| Formula | Symmetry | Functional | Energy relative to competing phases [meV atom⁻¹] |
|---|---|---|---|
| GaSe | C2/m | r²SCAN+D4 | 32 |